Computed values

Al$_2$SbAs [No. 115] was studied in HSE06 + spin-orbit coupling, where its undoped electrical conductivity over relaxation time along the a axis at 600 K equals 3.8e-05 ×10¹⁸ per Ω m s, its undoped electrical conductivity over relaxation time along the a axis at 900 K equals 0.0032 ×10¹⁸ per Ω m s, its ratio of c-axis electrical conductivity to relaxation time at 600 K without doping equals 2.8e-05 ×10¹⁸ per Ω m s and its ratio of c-axis electrical conductivity to relaxation time at 900 K without doping equals 0.0024 ×10¹⁸ per Ω m s.
Within r2SCAN, V3Fe5Zn2 [Pmma] is found to have a magnetic moment per atom of 0.0 μB per atom.
Within r2SCAN, Y$_2$Mg$_3$Cu [No. 194] is found to have an imaginary dielectric function ε$_2$ (interband only) at 0.5 eV of 121, an imaginary dielectric function ε$_2$ (interband only) at 0.75 eV of 56, an imaginary dielectric function ε$_2$ (interband only) at 1 eV of 42, an imaginary dielectric function ε$_2$ (interband only) at 1.25 eV of 21, an imaginary dielectric function ε$_2$ (interband only) at 1.5 eV of 15 and an imaginary dielectric function ε$_2$ (interband only) at 2 eV of 9.0.
BaSr$_2$Sb$_2$ [No. 164] was studied in vdW-DF3-opt1, where its cell volume per atom equals 39 A^3/atom.
VAgAu$_2$ [No. 123] was studied in r2SCAN, where its calculated electronic band gap equals 0.0 eV.
Mg$_3$Hg$_5$S$_7$Se [No. 156] was studied in HSE06, where its calculated electronic band gap equals 0.6 eV.
Within PBEsol, Mg$_3$TeSe$_2$ [No. 71] (-2% biaxial strain in the (010) plane) is found to have a CBM effective mass of 0.27 m0.
Within LDA, Ag$_3$Co$_3$Se$_5$S [No. 8] (remark: doubtful: it includes the strain energy of another functional's geometry) is found to have a formation energy per atom of -0.1 eV per atom.
Within r²SCAN+rVV10, C$_{10}$H$_{10}$F$_3$NO$_7$ [No. 2] is found to have an electron mass 2° off the a-axis of 6.7 m0.
Within HSE06+BSE, Mg3ZnO4 [R-3m] (-1.6% uniaxial strain along [1-100]) is found to have an electron–hole binding energy of the lowest direct excitonic state of 0.586 eV and a refractive index at 589 nm including excitonic effects of 1.894.
Within r²SCANh, LiGaTi$_2$O$_6$ [No. 146] is found to have a calculated electronic band gap of 4.8 eV.
Mo$_2$CoPt [No. 25] was studied in r2SCAN, where its n(Mo 4d) per atom summed over filled states equals 5.3, its barycentre of the filled part of the Mo 4d band referenced to the Fermi energy equals -2.72 eV, its n(Co 3d) per atom summed over filled states equals 7.7, its barycentre of the filled part of the Co 3d band referenced to the Fermi energy equals -2.32 eV, its n(Pt 5d) per atom summed over filled states equals 8.7 and its barycentre of the filled part of the Pt 5d band referenced to the Fermi energy equals -4.65 eV.
Au$_3$Cu$_5$ [No. 65] (+2.4% biaxial strain in the (001) plane, other dimensions held) was studied in r2SCAN, where its minimum optical phonon frequency ω$_{min}$ at the Γ point (imaginary modes negative) equals 58.56 cm^-1.
Within CAM-B3LYP, CsRb$_2$AsF$_6$ [No. 146] (on the lattice of CsRb2SbF6) is found to have a minimum optical phonon frequency ω$_{min}$ at the Γ point (imaginary modes negative) of 53.74 cm^-1.
P63/mmc Pm(0001) on R-3m MgCN2(01-12) was studied in r²SCAN+rVV10 (remark: this method failed a lab check: work of separation), where its work of separation per unit area equals 0.93 J m-2.
Within r²SCAN+rVV10 with HSE06 band edges, BaS (100) (Fm$\bar{3}$m) covered by Ru (0001) (P6$_3$/mmc) (remark: this method failed a lab check: a barrier's change between two metals on one substrate) is found to have a Φ$_{Bn}$ of 0.279 eV and a Φ$_{Bp}$ of 2.79 eV.